We ran r²SCAN on Sc2Ti6WN9 (P1) and found that its ρ_calc is 6.40 g/cm3, its cohesive energy of the solid is 6.64 eV atom⁻¹ and its density of states at the Fermi level is 0.34 per eV per atom.

We ran r²SCAN on Ba2Cu2BiAs (P-3m1) ((2,2) superlattice) and found that its ρ_calc is 6.763 g/cm3, its avg. NN distance r_NN is 2.909 Å, its lattice parameter a is 4.543 Å, its c-axis lattice parameter is 18.84 Å, its average distance between Bi and its 3 nearest neighbours is 2.623 Å and its average distance between As and its 3 nearest neighbours is 2.623 Å.

When In2SnGeSe4 (P2/m) is calculated with GGA-PBEsol, the ρ_calc is 6.310 g/cm3, the avg. NN distance r_NN is 2.854 Å, the lattice parameter a is 7.086 Å, the lattice parameter b is 4.081 Å, the c-axis lattice parameter is 7.095 Å and the conventional unit cell angle β is 109.1 degrees.

When Sr5Mg (P4/mmm) is calculated with r²SCAN, the ρ_calc is 2.549 g/cm3, the avg. NN distance r_NN is 3.974 Å, the lattice parameter a is 4.303 Å, the c-axis lattice parameter is 16.27 Å and the average Sr-site bond length (first coordination sphere) is 4.192 Å.

When Ni6AuAg3InSn (P3m1) is calculated with r²SCAN, the ρ_calc is 9.639 g/cm3, the avg. NN distance r_NN is 2.548 Å, the lattice parameter a is 4.970 Å, the c-axis lattice parameter is 8.910 Å, the average distance between In and its 9 nearest neighbours is 2.702 Å and the average distance between Sn and its 9 nearest neighbours is 2.808 Å.

When Mo2Si (Fddd) is calculated with r²SCAN, the ρ_calc is 8.44 g/cm3, the formation energy ΔE_cp relative to the most competing phases is 42 meV atom⁻¹, the cohesive energy of the solid is 5.64 eV atom⁻¹ and the density of states at the Fermi level is 0.52 per eV per atom.

When ilmenite NaSbO3 (R-3) is calculated with r2SCAN+rVV10, the ρ_calc is 5.01 g/cm3, the formation energy ΔE_cp relative to the most competing phases is -75 meV atom⁻¹ and the cohesive energy of the solid is 4.33 eV atom⁻¹. As measured, it has a density of 4.95 g/cm³ (brizziite, calculated from X-ray cell).

We ran r²SCAN on In4AlSb5 (I-4m2) and found that its ρ_calc is 5.353 g/cm3, its avg. NN distance r_NN is 2.792 Å, its lattice parameter a is 4.583 Å, its c-axis lattice parameter is 32.35 Å and its avg. NN distance at the Sb site (4 neighbors) is 2.806 Å.